Calculated properties

Compound & Symmetry & System & Method & Remark & ΔE$_{f}$ [eV] \\
\hline
RhCo$_{3}$Sb$_{12}$ & R$\bar{3}$ & neutral cobalt-on-antimony antisite (Co$_{\mathrm{Sb}}$) (next to 2 Co), 32-atom supercell, elemental reference states & PBEsol & - & 3.21 \\
Hf$_{4}$SnAsN$_{2}$ & P$\bar{6}$m2 & neutral vacant nitrogen site (Va$_{\mathrm{N}}$), 32-atom supercell, elemental reference states & r2SCAN & doubtful & 3.94 \\
AgAl$_{7}$ & P4/mmm & neutral vacant silver site (Va$_{\mathrm{Ag}}$), Al-rich limit, 32-atom supercell & PBEsol & - & 0.72 \\
Ta$_{49}$Si$_{23}$ & P422 & neutral vacant tantalum site (Va$_{\mathrm{Ta}}$), Ta-rich & r2SCAN & - & -0.21 \\
Ga$_{3}$Al$_{5}$N$_{7}$As & Cm & neutral vacant aluminum site (Va$_{\mathrm{Al}}$) (site 5 of 5), 32-atom supercell, elemental reference states & r2SCAN & - & 7.33 \\
Ba$_{2}$OFAt & C2/m & neutral vacant barium site (Va$_{\mathrm{Ba}}$) (3-fold site), 30-atom supercell, elemental reference states & HSE06 & doubtful: it includes the strain energy of another functional's geometry & 8.28 \\
AgMg$_{2}$InS$_{4}$ & I$\bar{4}$2m & neutral vacant indium site (Va$_{\mathrm{In}}$), In-rich & r2SCAN & - & 5.19 \\
Pd4CuGaAs & P4/mmm & neutral Pd-on-Ga antisite, 28-atom cell, from the pure elements & r2SCAN & - & 1.24 \\
GaAlPAs & P3m1 & neutral arsenic-on-aluminum antisite (As$_{\mathrm{Al}}$), 36-atom supercell, elemental reference states & SevenNet-l3i5 (machine-learned potential) & - & 1.84 \\
MgPdCuO$_{4}$ & Imma & neutral magnesium-on-palladium antisite (Mg$_{\mathrm{Pd}}$), 28-atom supercell, elemental reference states & r2SCAN & - & -4.07 \\
Pd$_{5}$ZnSe & P4/mmm & neutral vacant selenium site (Va$_{\mathrm{Se}}$), Se-rich & r2SCAN & - & 2.69 \\
Zr$_{5}$Si$_{3}$N & P$\bar{3}$1m & neutral vacant nitrogen site (Va$_{\mathrm{N}}$), 54-atom supercell, elemental reference states & PET-MAD-S 1.6 (machine-learned potential) & - & 3.39 \\